Computed values

DFT-r2SCAN gives GaRh2Y (R-3m, no. 166) an Im ε_inter at ħω = 3 eV of 9.7 and an Im ε_inter at ħω = 5 eV of 6.9.

DFT-r2SCAN gives Zr3SiC2 (P6_3/mmc, no. 194) an Im ε_inter at ħω = 0.5 eV of 20, an Im ε_inter at ħω = 0.75 eV of 16, an Im ε_inter at ħω = 1 eV of 19, an Im ε_inter at ħω = 1.25 eV of 22, an Im ε_inter at ħω = 1.5 eV of 26 and an Im ε_inter at ħω = 2 eV of 19.

DFT-r2SCAN gives Mo4V3Nb4 (C2/m, no. 12) an Im ε_inter at ħω = 0.5 eV of 109, an Im ε_inter at ħω = 0.75 eV of 57, an Im ε_inter at ħω = 1 eV of 40, an Im ε_inter at ħω = 1.25 eV of 33, an Im ε_inter at ħω = 1.5 eV of 31 and an Im ε_inter at ħω = 2 eV of 29.

DFT-r2SCAN predicts that CuTaZr (P4/nmm, no. 129) has an Im ε_inter at ħω = 0.5 eV of 63, an Im ε_inter at ħω = 0.75 eV of 31, an Im ε_inter at ħω = 1 eV of 24, an Im ε_inter at ħω = 1.25 eV of 22, an Im ε_inter at ħω = 1.5 eV of 20 and an Im ε_inter at ħω = 2 eV of 22.